Computed values

[r²SCAN] NbMnNi2 (space group P4/mmm): absorptive part of the interband relative permittivity at 3 eV = 28, absorptive part of the interband relative permittivity at 5 eV = 8.9
[r²SCAN] Ba2TbReO6 (space group Fm-3m): absorptive part of the interband relative permittivity at 3 eV = 0.12, absorptive part of the interband relative permittivity at 5 eV = 4.7
[r²SCAN] Ca2AuGe (space group P21/m): absorptive part of the interband relative permittivity at 3 eV = 8.6, absorptive part of the interband relative permittivity at 5 eV = 5.3
[r²SCAN] ScPd2Au6 (space group C2/m): absorptive part of the interband relative permittivity at 3 eV = 14, absorptive part of the interband relative permittivity at 5 eV = 5.8